Calculated properties

PrSBr in P2$_{1}$/c / r2SCAN+rVV10 / effective electron mass at 3° to the c direction 0.46 m_e / m$_{e}$*[010] 2.0 m_e / electron effective mass at 3° from the normal to the bc plane 3.8 m_e
RhPt6Cu in C2/m / r2SCAN / V$_{zz}$(Rh) 0.95 ×10²¹ V/m² / Rh quadrupolar asymmetry parameter η$_{Q}$ 0.93 / V$_{zz}$(Cu) 0.41 ×10²¹ V/m² / Cu quadrupolar asymmetry parameter η$_{Q}$ 0.82 / abs(C$_{Q}$) for Cu 2.17 MHz / highest nuclear quadrupole resonance frequency of copper 1.20 MHz